First-principles data

| Crystal | Symmetry | Method | Result |
|---|---|---|---|
| Y2GeCl2 | R-3m | vdW-DF-C09 | unit cell volume (hexagonal axes) 380.2 Å³; number of formula units Z 3 |
| lithium hydrosulfide | Ama2 | r2SCAN | conventional cell volume (Z = 4) 187.0 Å³ |
| ordered Ta0.5Nb0.5S2 | P-6m2 | rev-vdW-DF2 | volume of the conventional unit cell 114.2 Å³; number of atoms in the cell 6 |
| Au4C2N3F3 | P-62m | vdW-DF2 | conventional cell volume (Z = 1) 203.4 Å³; volume per atom 16.95 Å³ |
| Ce2Pt2In | P4/mbm | PET-OMat-S (machine-learned potential) | unit cell volume (Z = 2) 232.2 Å³; volume per atom 23.22 Å³ |
| wurtzite magnesium telluride | P6_3mc | PET-MAD (a learned potential that was trained on r²SCAN), at its own relaxed structure and not DFT's | unit cell volume 135.3 Å³; number of formula units Z 2; volume per atom 33.82 Å³ |
| HgGa2Br8 | C2/m | r²SCAN+rVV10 | conventional cell volume (22 atoms) 698.3 Å³ |
| SrAl2H2 | P-3m1 | PET-OMat-S (machine-learned potential) | unit cell volume 83.34 Å³; number of formula units Z 1 |
| Sm3CoGa2 | Pnma | r2SCAN | unit-cell volume (Z = 4) 574.8 Å³ |
| CuInBr4 | C2/m | MACE-MPA-0+D3(BJ) (machine-learned potential) | conventional cell volume 318.1 Å³; number of formula units Z 2 |
| MoMn | Pm-3m | PBE | cell volume (Z = 1) 26.68 Å³; volume per atom 13.34 Å³ |
| GaAl2N3 | I-4m2 | r2SCAN | volume of the unit cell (Z = 2) 128.9 Å³ |
| Sm2Pd2Cd | P4/mbm | r²SCAN+rVV10 | volume of the unit cell (Z = 2) 224.3 Å³ |
| Nd2Ni5Pb | Cmcm | PBE | unit cell volume 577.9 Å³; number of formula units Z 4; volume per atom 18.06 Å³ |
| Cr2SnC | R3m | PBEsol | unit-cell volume (hexagonal axes) 150.0 Å³; number of formula units Z 3 |
| Ga4NP2As | P3m1 | PET-MAD-S 1.6 (machine-learned potential) | unit cell volume 148.0 Å³; number of formula units Z 1; volume per atom 18.50 Å³ |